Pb2(CO3)F2 (Pbcn)
functional: r²SCAN
mean onsite force constant of the lead atoms: 93 N/m
mean onsite force constant of the carbon atoms: 840 N/m
mean onsite force constant of the oxygen atoms: 355 N/m
mean onsite force constant of the fluorine atoms: 55 N/m

YIrRh2C (P4/mmm, #123)
functional: PET-OMat-S (machine-learned potential)
VRH shear modulus G: 74.15 GPa
polycrystalline Young's modulus (Hill): 198.7 GPa
second-order elastic constant C11: 264.7 GPa
second-order elastic constant C12: 161.0 GPa
second-order elastic constant C13: 163.4 GPa
second-order elastic constant C33: 376.1 GPa

W6Mo5Fe (P-1, #2)
functional: r²SCAN
main component V_zz of the EFG tensor at Fe: -0.69 ×10²¹ V/m²
η_Q(Fe): 0.75

Zr2Ni3CuAl2 (P3m1, #156)
functional: r²SCAN
volume-normalized absorption cross section of a small nanosphere in water (400–700 nm): 11 μm²/μm³
volume-normalized absorption cross section of a small nanosphere in water (700–1350 nm): 7.3 μm²/μm³

Tl2HgNpI6 (R3)
functional: r2SCAN+U
Np atomic magnetic moment μ(Np): 3.19 μB

Ag2HgSiS4 (I-42m, #121), S-on-Si antisite
functional: r2SCAN with HSE06 band edges
E(2+/+) - E_VBM: 0.44 eV
E_CBM - E(2+/+): 1.09 eV
E(+/0) - E_VBM: 0.61 eV
E_CBM - E(+/0): 0.92 eV
E(0/-) - E_VBM: 1.10 eV
E_CBM - E(0/-): 0.43 eV

MgPt2Si2 (P21/m), (100) surface
functional: r²SCAN
workfunction: 3.3 eV

P63/mmc PtSn(10-10)/Pm-3m FeCo(110)
functional: r2SCAN+rVV10
separation work: 2.80 J/m^2
shortest nearest-neighbour distance across the interface: 2.51 angstrom
work function difference (PtSn minus FeCo): -0.504 eV

Ca3Al4Si6 (P-3m1)
functional: r²SCAN
shortest Si–Si bond length: 2.46 angstrom
Al–Si nearest-neighbor distance: 2.48 angstrom
Ca–Si nearest-neighbor distance: 3.02 angstrom

Ba2Ta6O15(SeO3)2 (C2/m)
functional: r²SCAN
main component V_zz of the EFG tensor at Ba: 9.72 ×10²¹ V/m²
η_Q(Ba): 0.18
abs(C_Q) for Ba: 55.5 MHz
highest nuclear quadrupole resonance frequency of barium: 27.9 MHz
main component V_zz of the EFG tensor at Se: -35.4 ×10²¹ V/m²
η_Q(Se): 0.02

Li2Ti3Pt2AuAl3 (Imm2, #44)
functional: B3LYP
total (electronic + ionic) dielectric constant: 28

MgCr2O2(PO4)2 (Fddd, #70)
functional: r2SCAN+U
calculated band gap E_g: 0.0 eV

CaRh2Al (P4/mmm, #123)
functional: r²SCAN
main component V_zz of the EFG tensor at Ca: -2.14 ×10²¹ V/m²
η_Q(Ca): 0.00
abs(C_Q) for Ca: 2.11 MHz
highest nuclear quadrupole resonance frequency of calcium: 0.452 MHz
main component V_zz of the EFG tensor at Rh: 3.38 ×10²¹ V/m²
η_Q(Rh): 0.00

Sr3ScP3 (P21/c, #14), interstitial Sr
functional: r2SCAN+rVV10 with HSE06 band edges
remark: further charges may be stable
zero-phonon line energy E_ZPL for capture of a hole by the defect with charge +1: 1.73 eV
E_rel (h⁺ capture at q = +1): 0.22 eV
average vibrational quantum for hole capture by a center of charge +1: 31 meV
lower limit on the Huang–Rhys factor for hole capture by a center of charge +1: 6.9
ΔE_b (classical, nonradiative hole capture, q = +1): 2.62 eV
peak emission energy E_em for hole capture at charge +1 (if radiative): 1.51 eV

Co3Al2Si3O12 garnet
functional: vdW-DF-cx
spin moment at the Co site: 2.54 μB

(CO2)(Cl2) (C2/m, #12)
functional: r2SCAN+rVV10
effective mass m_n* for electrons 21° away from [10−1]: 5.2 mₑ
effective electron mass in the b direction: 12 mₑ
effective mass m_n* for electrons 5° away from [101]: 19 mₑ

CaLaCr2O6 (Pmn21, #31)
functional: r2SCAN+U
magnetic moment per atom: 0.0 μ_B/atom

glassy Al0.56Si0.44O0.69N0.69
functional: r2SCAN+rVV10
remark: a learned potential made the glass
density ρ: 3.03 g/cm³

V5S8 (C2/m, #12)
functional: r²SCAN
pressure coefficient dω/dp of the highest optical phonon: 3.4 cm-1/GPa
Gruneisen parameter of the highest phonon mode: 0.54
lowest Grüneisen parameter among modes from 50 cm-1 upward: 0.35
K: 69 GPa

Ca2CoAlO5 (Ima2, #46)
functional: r2SCAN+U
density ρ: 3.90 g/cm³
formation energy ΔE_cp relative to the most competing phases: 41 meV/atom
D(E_F): 0.08 per eV per atom

TaV5Mo4 (P4/mmm)
functional: r²SCAN
reflection dip wavelength λ_dip: 420 nm
minimum reflectance of the dip: 54 %

β-CsCoO2
functional: r2SCAN+U
main component V_zz of the EFG tensor at Cs: 7.00 ×10²¹ V/m²
η_Q(Cs): 0.35
abs(C_Q) for Cs: 0.581 MHz
highest nuclear quadrupole resonance frequency of cesium: 0.123 MHz
main component V_zz of the EFG tensor at Co: 14.5 ×10²¹ V/m²
η_Q(Co): 0.72

Zr2Ag (C2/m, #12)
functional: r²SCAN
main component V_zz of the EFG tensor at Ag: -4.17 ×10²¹ V/m²
η_Q(Ag): 0.88

KTa0.5Nb0.5O3/SrZrO3 on PrScO3(001)
functional: a dielectric-dependent hybrid + SOC
valence band step from SrZrO3 to KTa0.5Nb0.5O3: 0.489 eV
calculated energy gap of KTa0.5Nb0.5O3: 3.208 eV
calculated energy gap of SrZrO3: 5.876 eV

Y2Ru3Ga (P63/mmc)
functional: r²SCAN
volume-normalized absorption cross section of a small nanosphere in water (400–700 nm): 13 μm²/μm³
volume-normalized absorption cross section of a small nanosphere in water (700–1350 nm): 4.0 μm²/μm³

DyGaSn (P63/mmc, #194)
functional: r²SCAN
density ρ: 8.11 g/cm³
formation energy ΔE_cp relative to the most competing phases: 163 meV/atom
D(E_F): 0.34 per eV per atom

LaP5 (P21/m, #11)
functional: r²SCAN
calculated smallest direct gap: 0.31 eV

LaAgAuGa2 (P4/nmm)
functional: HSEsol
lowest zone-center optical phonon frequency (negative if imaginary): 39.51 cm-1

ordered Cd0.5Hg0.5S (P3m1, #156)
functional: GGA-PBEsol
lowest zone-center optical phonon frequency (negative if imaginary): 32.76 cm-1

Sr3AgN (Pm-3m, #221)
functional: r2SCAN+rVV10
main component V_zz of the EFG tensor at Sr: -21.8 ×10²¹ V/m²
η_Q(Sr): 0.00
abs(C_Q) for Sr: 161 MHz
highest nuclear quadrupole resonance frequency of strontium: 26.8 MHz
main component V_zz of the EFG tensor at Ag: 0.00 ×10²¹ V/m²
main component V_zz of the EFG tensor at N: 0.00 ×10²¹ V/m²

MoRu3 (P-6m2, #187)
functional: r²SCAN
magnetic moment per atom: 0.0 μ_B/atom

HfTiC (C2/m)
functional: r²SCAN
main component V_zz of the EFG tensor at Hf: 4.46 ×10²¹ V/m²
η_Q(Hf): 1
abs(C_Q) for Hf: 363 MHz
highest nuclear quadrupole resonance frequency of hafnium: 69.5 MHz
main component V_zz of the EFG tensor at Ti: 1.96 ×10²¹ V/m²
η_Q(Ti): 0.66